## Al₆GaP₄As₃ (R3m, #160), +1.6% biaxial strain in the (0001) plane
HSE06 results
lattice strain Δd/d0 of the (0001) planes: -0.780 %

## CrSn₂ (P6₂22, #180), +1.5% biaxial strain in the (0001) plane
PBEsol results
lattice strain Δd/d0 of the (0001) planes: -0.722 %

## ZnIn₄N₄S (R3m, #160), +1% biaxial strain in the (0001) plane
r2SCAN results
lattice strain Δd/d0 of the (0001) planes: -0.652 %